{"formula": "In3GaN3Sb", "sg": "Amm2", "xc": "r2SCAN", "unit cell volume (Z = 2) [Å³]": 297.7}
{"formula": "rhombohedral strontium tin oxide (SrSnO3)", "sg": "#148", "xc": "r2SCAN", "unit cell volume (hexagonal axes) [Å³]": 441.4, "number of atoms in the cell": 30}
{"formula": "rhombohedral Al8C4S3O", "sg": "#160", "xc": "MACE-MPA-0 (machine-learned potential)", "unit cell volume (hexagonal axes) [Å³]": 724.8, "number of atoms in the cell": 48, "volume per atom [Å³]": 15.10}
{"formula": "tetragonal lanthanum palladium oxide (La2PdO2)", "sg": "#139", "xc": "r2SCAN", "unit cell volume (10 atoms) [Å³]": 206.7, "volume per atom [Å³]": 20.67}
{"formula": "tetragonal yttrium zinc silicide (Y2ZnSi)", "sg": "#123", "xc": "HSE06", "unit cell volume [Å³]": 87.43, "number of atoms in the cell": 4}
{"formula": "orthorhombic Al3ScAsS3", "sg": "#71", "xc": "PET-OMAD-S (machine-learned potential)", "unit cell volume (Z = 2) [Å³]": 283.1}
{"formula": "tetragonal MgGeP2", "sg": "#122", "xc": "r²SCAN+rVV10", "unit cell volume (Z = 4) [Å³]": 350.1}
{"formula": "rhombohedral Zn2Sn2SSe3", "sg": "#160", "xc": "LDA+U", "unit cell volume (hexagonal axes) [Å³]": 602.5, "number of atoms in the cell": 24}
{"formula": "rhombohedral titanium gallium carbide (Ti2GaC)", "sg": "#160", "xc": "r2SCAN", "unit cell volume (hexagonal axes) [Å³]": 163.7, "number of atoms in the cell": 12}
{"formula": "BeHg2ZnTe4", "sg": "R3m", "xc": "r2SCAN", "unit cell volume (hexagonal axes) [Å³]": 730.3, "number of atoms in the cell": 24}
{"formula": "rhombohedral sodium indium selenide (NaInSe2)", "sg": "#166", "xc": "rev-vdW-DF2", "unit cell volume (hexagonal axes, Z = 3) [Å³]": 291.1, "volume per atom [Å³]": 24.26}
{"formula": "monoclinic gadolinium palladium silicide (GdPdSi3)", "sg": "#10", "xc": "r²SCAN+rVV10", "unit cell volume [Å³]": 179.0, "number of atoms in the cell": 10, "volume per atom [Å³]": 17.90}